Calculated properties

Calculations on alpha-trizinc divanadate with r2SCAN meta-GGA yield a self-trapped electron level depth of 1.32 eV, an energy gain on self-trapping of an excess electron of 0.53 eV and a depth of the small electron polaron state localised on vanadium of 1.32 eV.